Computed values

RuFe3 in Pmmn
functional: DFT (r2SCAN)
energy above the ground-state hull: 150 meV per atom
cohesive energy: 4.92 eV per atom
total density of states (TDOS) at EF: 0.96 per eV per atom
bare electronic specific heat coefficient γ: 9.04 mJ/(mol K²)
density: 8.94 g/cm^3

ZnGa5Sn in P4/mmm
functional: DFT (r2SCAN)
energy above the ground-state hull: 140 meV per atom
cohesive energy: 2.56 eV per atom
total density of states (TDOS) at EF: 0.36 per eV per atom
bare electronic specific heat coefficient γ: 6.02 mJ/(mol K²)
density: 6.46 g/cm^3
energy of formation including the spin-orbit interaction: 0.142 eV per atom